Calculated properties

1. BeTe4Zn3 in P-43m, cubic: r2SCAN energy of mixing from ZnTe and BeTe in the F-43m structure 12.33 meV/atom